Simulation summary

| formula | space group | case | theory | remark | result |
|---|---|---|---|---|---|
| BrClEu2F2 | P4mm | at a temperature of 300 K | r2SCAN | - | lattice thermal conductivity κL of an individual 100 nm crystallite along the a axis 2.0 W/(m K); intragranular κ_lat along the b axis (grain size 100 nm) 2.0 W/(m K); κL ∥ c (within one 100 nm grain) 0.96 W/(m K) |
| Fr2RbCmF6 | Fm-3m | - | HSE06 | - | computed direct band gap 5.26 eV; computed band gap with SOC 4.48 eV |
| InNb3 | Pm-3n | Cu_Nb defect, substitution level 1/24 | r2SCAN | - | ΔE_sub 0.34 eV |
| double perovskite BiCs2F6Na | - | (111) surface, a half layer of Na termination above CsF3, from the bulk band edges | HSE06 | - | CBM depth below vacuum -0.45 eV |
| Ag2BaZn3 | P6/mmm | - | r2SCAN | - | G 21.3 GPa; Young's modulus E 57.0 GPa; Poisson's ratio ν 0.34; ρ 7.22 g/cc; bulk modulus of elasticity 57.9 GPa; universal elastic anisotropy (AU) 0.22 |
| Ca3LaV4O12 | Pm | - | r²SCAN+U | - | shortest V–O distance 1.87 Å; shortest Ca–O distance 2.33 Å; shortest La–O distance 2.40 Å |
| Pd2AgZn5 | I4/mmm | - | r2SCAN | - | absorption cross section per unit volume of a small sphere in water from 400 to 700 nm 30 μm²/μm³; absorption cross section per unit volume of a small sphere in water from 700 to 1350 nm 1.7 μm²/μm³ |
| magnesium pyrovanadate | P-1 | Mo_V defect, 2i Wyckoff site with reduced coordinates (0.46, 0.15, 0.36) | DD-RSH-CAM | further charges may be stable | zero-phonon energy for electron capture at a centre of charge +1 3.65 eV; structural relaxation energy after a defect of charge +1 captures an electron 1.33 eV; average phonon energy ⟨ħω⟩ for electron trapping at a defect of charge +1 96 meV; S (Huang–Rhys, lower bound) for e⁻ capture at q = +1 13.8; configuration-coordinate crossing-point barrier for electron capture by the +1 charge state 1.01 eV; vertical emission energy for radiative electron capture by the +1 state 2.32 eV |
| CoAl on AlN(000-1) | - | - | r2SCAN | - | interfacial energy γ 1.79 J/m^2 |
| B4Co2NiPt | Cm | - | rVV10 | doubtful: it includes the strain energy of another functional's geometry | enthalpy of formation -0.10 eV/atom |
| Fe2B2O5 | P-1 | - | r2SCAN | - | enthalpy of formation -1.99 eV/atom |
| As3In4Te | I-42m | - | r²SCAN+rVV10 | - | spin polarization of the current (negative for minority spin) 0.00 %; RMS Fermi velocity vF,rms 7.05 10⁵ m/s; minimum directional plasma frequency 3.28 eV; resistivity × mean free path (ρλ) 29.0 10⁻¹⁶ Ω m²; ρ0λ along the optimal transport axis 28.0 10⁻¹⁶ Ω m²; worst-axis ρλ product 31.2 10⁻¹⁶ Ω m² |
| Bi2CaS4 | Cmcm | - | r²SCAN+rVV10 | - | conduction-band effective mass 0.30 mₑ |
| Al3As2CuSe2 | P-4m2 | - | HISS | - | computed E_gap 2.39 eV |
| CsHgBiF6 | P312 | - | r²SCAN+SOC | - | conduction-band effective mass 2.95 mₑ |
| Al2Cu3Hf2Pd | P-4m2 | - | r2SCAN | - | mean net atomic charge of Hf from Bader analysis 1.56 e; mean net atomic charge of Pd from Bader analysis -1.85 e; mean net atomic charge of Cu from Bader analysis -1.12 e; mean net atomic charge of Al from Bader analysis 1.04 e |